Simulation summary

compound; symmetry; theory; remark; result
orthorhombic VW; No. 74; DFT-r2SCAN; -; "unit cell volume 116.0 Å³; number of atoms in the cell 8"
monoclinic CuMnBiSe₃; No. 11; DFT-HSE06; not the ground state; volume of the unit cell (Z = 2) 274.7 Å³
monoclinic Cu₂Te₃; No. 12; optB86b-vdW; -; conventional cell volume (20 atoms) 462.2 Å³
rhombohedral InScAl₃N₅; No. 160; HSE12; -; volume of the conventional unit cell (hexagonal axes, 30 atoms) 362.7 Å³